{"compound": "ordered Rb0.8K0.2F", "space_group": "No. 139", "method": "r2SCAN", "enthalpy of formation [eV per atom]": -2.88}